Calculated properties

Compound & Functional & Remark & Workfunction of the detached gate metal [eV] & W$_{sep}$ (unrelaxed) [J/m²] \\
\hline
In$_{3}$Mo on a HfO$_{2}$ substrate & r²SCAN & a learned potential made the glass & 4.082 & 0.485 \\